Calculated properties

| Compound | Space group | Functional | Result |
|---|---|---|---|
| tetragonal Rb4CuHg3F12 | I4/mmm | DFT (r2SCAN) | hole mass (along c) 2.1 m_e |
| monoclinic CaVF4 | C2/c | r²SCAN+U | hole mass (along b) 26 m_e; hole mass (at 2° from c) 28 m_e |
| tetragonal Li2TlAlSe4 | I-4 | r²SCAN+rVV10 | hole mass (in the ab plane) 1.2 m_e; hole mass (along c) 0.99 m_e |
| triclinic C6H10N4O | P-1 | r²SCAN+rVV10 | hole mass (at 16° from a) 3.1 m_e; hole mass (at 20° from the normal to the ac plane) 11 m_e |
| monoclinic LuBiO4 | P21/c | DFT (r2SCAN) | hole mass (along b) 1.9 m_e; hole mass (at 6° from the normal to the ab plane) 9.1 m_e; hole mass (at 6° from a) 17 m_e |
| orthorhombic Mg2GeTe4 | Pnma | r²SCAN+rVV10 | hole mass (along b) 0.55 m_e; hole mass (along c) 1.7 m_e; hole mass (along a) 2.0 m_e |
| rhombohedral MgNiCo3O8 | R-3m | r²SCAN+U | hole mass (in the ab plane) 4.6 m_e; hole mass (along c) 1.7 m_e |
| triclinic KTl2TiBr6 | P-1 | r²SCAN+U+rVV10 | hole mass (at 8° from [110]) 1.6 m_e; hole mass (at 8° from [1−10]) 3.1 m_e; hole mass (at 7° from the normal to the ab plane) 16 m_e |
| monoclinic Gd4Te3Se4 | C2/m | r²SCAN+rVV10 | hole mass (along b) 0.55 m_e; hole mass (at 10° from [101]) 0.95 m_e; hole mass (at 11° from [10−1]) 1.4 m_e |
| tetragonal Rb2TlMn2Cl7 | I4/mmm | r²SCAN+U+rVV10 | hole mass (in the ab plane) 9.4 m_e; hole mass (along c) 4.6 m_e |
| Tl3Sc2PuTe6 | C2/m | r²SCAN+rVV10 | hole mass (at 7° from the normal to the ab plane) 0.30 m_e; hole mass (along b) 0.59 m_e; hole mass (at 7° from a) 0.73 m_e |
| Sr3LuFeO6 | R-3c | r²SCAN+U | hole mass (in the ab plane) 29 m_e; hole mass (along c) 12 m_e |
| C5H6OS2 | P21/c | r²SCAN+rVV10 | hole mass (at 6° from a) 8.5 m_e; hole mass (at 6° from the normal to the ab plane) 14 m_e; hole mass (along b) 17 m_e |
| orthorhombic Li5SbS4Cl2 | Amm2 | DFT (r2SCAN) | hole mass (along b) 1.6 m_e; hole mass (along c) 3.7 m_e; hole mass (along a) 6.6 m_e |
| triclinic C13H9N5O2 | P-1 | r²SCAN+rVV10 | hole mass (at 17° from the normal to the ab plane) 1.6 m_e; hole mass (at 8° from b) 10 m_e; hole mass (at 13° from the normal to the bc plane) 21 m_e |
| trigonal ThPo2 | P-3m1 | r²SCAN+rVV10 | hole mass (in the ab plane) 2.0 m_e; hole mass (along c) 0.39 m_e |